DFT results

## FeSi-type osmium monosilicide (P213)
mBJ results
calculated excess of the least direct gap over the band gap in mBJ: 0.06 eV